tetragonal Rh5Cu (P4/mmm) | GGA-PBEsol | unit-cell volume (6 atoms) 79.19 Å³ | volume per atom 13.20 Å³
rhombohedral In6GaP7 (R3) | r²SCAN | unit-cell volume (hexagonal axes) 1044 Å³ | number of atoms in the cell 42
trigonal CsIn4Bi3 (P-3m1) | r²SCAN+rVV10 | unit-cell volume (Z = 1) 312.0 Å³
trigonal In2SnSTe2 (P3m1) | HSE (remark: doubtful: it relaxed to a cell whose proportions differ from the given one's by over 8%) | unit-cell volume (Z = 1) 175.8 Å³
GeNb2Te4 (P21/c) | r²SCAN | unit-cell volume 391.7 Å³ | number of formula units Z 2 | volume per atom 27.98 Å³
orthorhombic zinc titanium nitride (Pna21) | r²SCAN | unit-cell volume (16 atoms) 191.4 Å³
tetragonal Li2BaSnTe4 (I-42m) | r²SCAN+rVV10 | unit-cell volume (16 atoms) 531.4 Å³
rhombohedral SiGe (R-3m) | optB88-vdW | unit-cell volume (hexagonal axes, 12 atoms) 265.3 Å³
cubic Tb3Cu3Sb4 (I-43d) | r²SCAN | unit-cell volume (40 atoms) 874.8 Å³
monoclinic CsBiMoO5 (P2/c) | r²SCAN | unit-cell volume (Z = 4) 663.4 Å³
K2NiF4-type barium orthostannate | r²SCAN | unit-cell volume (Z = 2) 230.3 Å³
orthorhombic Nd3ZnO (Cmcm) | r²SCAN+rVV10 | unit-cell volume 462.0 Å³ | number of atoms in the cell 20
matlockite-type bismuth oxychloride | SevenNet-l3i5+D3(BJ) (machine-learned potential) | unit-cell volume 111.4 Å³ | number of formula units Z 2
cubic CaSn3Te4 (Pm-3m) | GGA-PBEsol | unit-cell volume 249.9 Å³ | number of formula units Z 1 | volume per atom 31.24 Å³
monoclinic Hg4Se2STe (Pm) | GGA-PBEsol | unit-cell volume 234.3 Å³ | number of atoms in the cell 8
monoclinic Ga2AlInAs2Sb2 (Pm) | GGA-PBEsol | unit-cell volume 215.6 Å³ | number of formula units Z 1
trigonal BaInBi (P3m1) | r²SCAN+rVV10 | unit-cell volume 111.4 Å³ | number of atoms in the cell 3 | volume per atom 37.14 Å³
tetragonal Nb5Ru3 (P4/mmm) | GGA-PBEsol | unit-cell volume 128.0 Å³ | number of atoms in the cell 8
orthorhombic ErMnGe (Pnma) | GGA-PBE | unit-cell volume (12 atoms) 226.4 Å³
rock-salt MgSe (Fm-3m) | GGA-PBE | unit-cell volume 171.5 Å³ | number of atoms in the cell 8 | volume per atom 21.44 Å³
cesium silver antimony chloride double perovskite | r²SCAN | unit-cell volume (Z = 4) 1223 Å³ | volume per atom 30.58 Å³
trigonal ErYCl6 (P-3) | r²SCAN | unit-cell volume (16 atoms) 390.7 Å³
monoclinic Tl3ThNp2Te6 (C2/m) | r²SCAN+rVV10 | unit-cell volume (Z = 2) 848.6 Å³ | volume per atom 35.36 Å³
cubic Sr2HfZrO6 (Fm-3m) | r²SCAN | unit-cell volume 562.8 Å³ | number of atoms in the cell 40
tetragonal hafnium titanate (P4/nmm) | SevenNet-0 (machine-learned potential) | unit-cell volume (12 atoms) 121.6 Å³ | volume per atom 10.13 Å³
hexagonal SnCdSeTe (P63mc) | r²SCAN+rVV10 | unit-cell volume (Z = 2) 263.9 Å³
LaYCuZn (F-43m) | r²SCAN | unit-cell volume (Z = 4) 379.2 Å³
MnIrCoGe (F-43m) | GGA-PBEsol | unit-cell volume (16 atoms) 203.4 Å³
RbNa2CuO2 (I4/mmm) | SevenNet-l3i5 (machine-learned potential) | unit-cell volume 214.9 Å³ | number of formula units Z 2 | volume per atom 17.90 Å³
trigonal Sb4PTe7 (P-3m1) | r²SCAN+rVV10 | unit-cell volume 371.8 Å³ | number of atoms in the cell 12 | volume per atom 30.98 Å³
orthorhombic ScCuSTe (Pmm2) | PET-OMat-S (machine-learned potential) | unit-cell volume (4 atoms) 88.73 Å³
tetragonal Co3Ni2 (P4/mmm) | GGA-PBEsol | unit-cell volume 104.1 Å³ | number of formula units Z 2